DFT results

r2SCAN+U predicts that defect pyrochlore CsFe$_2$F$_6$ (#62) has a bulk modulus of 41 GPa.
r2SCAN+rVV10 gives 40.5In$_2$O$_3$–31.9Ga$_2$O$_3$–27.6ZnO glass (mol%) (remark: a learned potential made the glass; this method failed its lab check; its conductivities tend to be low) a harmonic Allen-Feldman heat conductivity at 300 K of 0.775 W m-1 K-1 and a thermal diffusivity α at 300 K of 0.306 mm²/s.
SCAN0 predicts that Lu2BiSbO6 (R3) (-1% biaxial strain in the (0001) plane) has a computed min. direct gap of 5.078 eV.
r2SCAN predicts that BiScO$_3$ (#15) (at 300 K) has a frequency at 50% cumulative lattice thermal conductivity of 50 cm-1 and a frequency at 90% cumulative lattice thermal conductivity of 259 cm-1.
r2SCAN+rVV10 predicts that Ge$_{37}$Sb$_{14}$Te$_{49}$ glass (remark: a learned potential made the glass; its conductivities tend to be high) has a Cahill–Pohl κ$_{min}$ at 300 K of 0.29 W m-1 K-1, a Cahill-Pohl minimum thermal conductivity at high temperature of 0.29 W m-1 K-1, a longitudinal elastic wave speed of 2.50 km s⁻¹ and a transverse sound velocity of 1.35 km s⁻¹.
HSE06 gives Rb2RhCl2F4 (I4/mmm, no. 139) a largest unsigned sphere-projected magnetic moment among rhodium sites of 0.64 μ_B.
r2SCAN gives X2-Lu$_2$SiO$_5$ (#15) a r2SCAN phonon thermal conductivity in the a direction at 300 K from Boltzmann transport theory of 3.66 W m-1 K-1, a r2SCAN lattice thermal conductivity κ$_L$ in the b direction at 300 K from the phonon Boltzmann equation of 3.71 W m-1 K-1, a r2SCAN BTE lattice thermal conductivity along c at 300 K of 3.40 W m-1 K-1, a phonon mean-free-path at a normalised accumulated thermal conductivity of 0.5 at 300 K (Peierls–Boltzmann equation, r²SCAN) of 35.4 nm, a Tr(κ$_L$)/3 of the isotopically pure material at 300 K (BTE, r2SCAN functional) of 3.53 W m-1 K-1 and a four-phonon contribution to the total scattering rate of heat-carrying phonons at 300 K (BTE, r2SCAN) of 6.7 %. Experimentally, it has a thermal conductivity of 5.3 W/(m K) (monoclinic C, single crystal) and a thermal conductivity of 4.9 W/(m K) (monoclinic, single crystal, 303 K, undoped).
r2SCAN+SOC gives C$_6$H$_{14}$N$_4$O$_6$Zn (#2) a r2SCAN band gap with spin-orbit coupling of 5.45 eV.
r2SCAN+rVV10 predicts that RbTlPaBr6 (P-31c) has an energy offset ΔE to the next same-spin valence band of 0.00 eV and a separation of the valence-band edges of the two spin channels of 1.86 eV.
r2SCAN+rVV10 predicts that SrSb$_2$F$_{12}$ (#2) has a vibrational free energy at 50 K of 56 meV/atom, a vibrational free energy at 100 K of 53 meV/atom, a vibrational free energy at 200 K of 40 meV/atom, a vibrational free energy at 298 K of 18 meV/atom, a vibrational free energy at 600 K of -87 meV/atom and a vibrational free energy at 1000 K of -282 meV/atom.
r2SCAN predicts that the (100) facet of MnFeB$_2$ (#11) (outermost layer MnB, subsurface FeB) has a γ$_{surf}$ of 2.80 J m-2.
r2SCAN gives Ba$_2$YVO$_6$ (#225) an n-type DOS effective mass of 2.9 m0, a N$_C$ (300 K) of 1.2e+20 cm^-3, an energy of the next conduction band above the lowest one of 0.54 eV, an effective mass of holes of 2.2 m0, a valence-band density-of-states effective mass of 7.3 m0 and an effective valence band density of states (300 K) of 4.9e+20 cm^-3.